Calculated properties

Formula  Space group  Case  Theory  Result
Mo6InS8 Chevrel phase  -  -  DFT-r2SCAN  states at the Fermi level 0.48 per eV per atom
MgxZn1−xSiP2 (x = 0.875)  I-42d  disordered solid solution  DFT-HSE06  calculated band gap 2.00 eV
CuSrCsF6  Imma  -  DFT-r2SCAN  electron density of states mass 11 m_e; effective density of conduction states at 300 K 9.7e+20 per cm³; distance to the next conduction band of its spin 0.61 eV; hole mass 17 m_e; hole density of states mass 10 m_e; effective density of valence states at 300 K 8.4e+20 per cm³
Tc4N  P2/m  (1 1 -1) surface plane  DFT-r2SCAN  work function 4.64 eV
Au(AsF6)F  P21/c  -  r2SCAN+rVV10  field gradient Vzz (As) -4.37 ×10²¹ V/m²; field gradient's asymmetry (As) 0.38; quadrupole coupling size (As) 32.9 MHz; highest NQR line (As) 16.8 MHz
Sc4AsPSe2  P2/m  -  DFT-r2SCAN  mean Bader charge (Sc) 1.66 e; mean Bader charge (As) -1.81 e; mean Bader charge (P) -1.94 e; mean Bader charge (Se) -1.43 e
Ag2NaCsPo2  P-3m1  -  r2SCAN+rVV10 shifted to the HSE06 gap  calculated onset above band gap 0.03 eV; onset of direct absorption at 10 per μm 1.66 eV; direct absorption at 589 nm 16 per μm; efficiency of an ideal solar cell 0.5 μm thick by direct absorption 19.7 %
Hg4Ni  Im-3m  (1 1 0) surface plane, top layer a half-occupied layer of Hg, then NiHg2  DFT-r2SCAN  tensile surface stress averaged over directions 0.3 N/m